Computed values

formula	space group	system	theory	remark	result
RhAl₅	I4/mcm, No. 140	substitutional Zn on the Al site (Zn_Al) (2-fold site), substitution level 1/20	r²SCAN	-	density of states within about 0.4 eV of the Fermi level 0.315 states/eV per atom
Al₃B₅N₅P₃	P3m1, No. 156	-	optB88-vdW	-	density of states within about 0.4 eV of the Fermi level 0.292 states/eV per atom
TiPt₄Pd₃Si₈	Pm, No. 6	substitutional Ga on the Pt site (Ga_Pt) (site 3 of 4), substitution level 1/8	TM	-	density of states within about 0.4 eV of the Fermi level 0.372 states/eV per atom
HgGeBi₂	I-42d, No. 122	-	r²SCAN	-	density of states within about 0.4 eV of the Fermi level 0.213 states/eV per atom
CaGa₄	I4/mmm, No. 139	substitutional Na on the Ca site (Na_Ca), substitution level 1/9	r2SCAN+SOC	doubtful	density of states within about 0.4 eV of the Fermi level 0.229 states/eV per atom
Ti₃ZrBi₂P₂	P-6m2, No. 187	-	PBEsol	-	density of states within about 0.4 eV of the Fermi level 0.520 states/eV per atom
Sn2MnTe4	C2/m	spins parallel	LDA	-	density of states within about 0.4 eV of the Fermi level 0.520 states/eV per atom; spin polarisation near the Fermi level 4.57 %; largest spin moment on one atom 3.413 μB
MnGaB	C2/m	-	PBEsol	-	density of states within about 0.4 eV of the Fermi level 0.407 states/eV per atom; shear modulus (Hill average) 119.5 GPa; Young's modulus (Hill average) 299.3 GPa; highest zone-centre vibration of the computed cell 938.7 cm⁻¹; Poisson's ratio (Hill average) 0.253; longitudinal speed of sound in a polycrystal 7.019 km/s
Ta₂Nb₄Si₅	C2/c, No. 15	neutral Nb vacancy (V_Nb) (16-fold site), simulation box of 44 atoms	PBEsol	-	density of states within about 0.4 eV of the Fermi level 0.481 states/eV per atom
Ti5Ga11	P4mm	Cd substituting for Ga (site 7 of 7), 4.55% Cd	HSEsol	-	density of states within about 0.4 eV of the Fermi level 0.273 states/eV per atom
Ti₂Fe₄AlGa	P4/mmm, No. 123	1/1 superlattice	WC	-	density of states within about 0.4 eV of the Fermi level 1.103 states/eV per atom; spin polarisation near the Fermi level -32.28 %; largest spin moment on one atom 0.339 μB
Zr₅AlPb₂	C2/c, No. 15	substitutional Ga on the Al site (Ga_Al), substitution level 1/4	HSE06	-	density of states within about 0.4 eV of the Fermi level 0.699 states/eV per atom
Mg₄IrCu	P4/mmm, No. 123	neutral Mg-on-Cu antisite defect (Mg_Cu), simulation box of 24 atoms	optB88-vdW	-	density of states within about 0.4 eV of the Fermi level 0.263 states/eV per atom
ZrNi4P2	P42/mnm	W substituting for Zr, 1 in 4	PBEsol	-	density of states within about 0.4 eV of the Fermi level 0.686 states/eV per atom
W3Zn3O8	R-3m	-	PBEsol	-	density of states within about 0.4 eV of the Fermi level 0.276 states/eV per atom
SrCa₂Pt₉	R-3m, No. 166	substitutional Zr on the Sr site (Zr_Sr), substitution level 1/4	r²SCAN	-	density of states within about 0.4 eV of the Fermi level 0.573 states/eV per atom